First-principles data

compound, method, remark, hole barrier [eV]
HfV in contact with amorphous alumina, r2SCAN with HSE06 band edges, a learned potential made the glass; doubtful, 4.75
"crystalline Ta₃Hf in contact with amorphous zirconia, interfacial oxygen 4.5 nm⁻²", r2SCAN with HSE06 band edges, a learned potential made the glass; doubtful, 4.298
"largely disordered PbRu in contact with amorphous zirconia, interfacial oxygen 4.5 nm⁻²", r2SCAN with HSE06 band edges, a learned potential made the glass; doubtful, 3.285
"crystalline MoTiN₂ in contact with amorphous hafnium silicate, interfacial oxygen 7 nm⁻²", r2SCAN with HSE06 band edges, a learned potential made the glass; doubtful, 2.819